DFT results

crystal  symmetry  case  functional  remark  result
Ru2Al3  I4/mmm  substitutional Pt impurity at the Al site (PtAl) (next to 6 Al and 8 Ru), doped with 6.67% platinum  PBEsol+DMFT  -  largest lasting moment of a d shell in the paramagnet 0.052 μB; largest instantaneous moment of a d shell 1.398 μB
FeRu3Pt8  C2/m  -  PBEsol+DMFT  not the ground state  largest lasting moment of a d shell in the paramagnet 2.874 μB; largest instantaneous moment of a d shell 3.052 μB
Na2BiFeO4  P2/m  on the lattice of Na2TlFeO4  PBEsol+DMFT  -  largest lasting moment of a d shell in the paramagnet 4.760 μB; largest instantaneous moment of a d shell 4.782 μB
Sc4FeZn3  P4/mmm  -  PBEsol+DMFT  -  largest lasting moment of a d shell in the paramagnet 0.176 μB; largest instantaneous moment of a d shell 1.678 μB; mass enhancement of the quasiparticles 1.054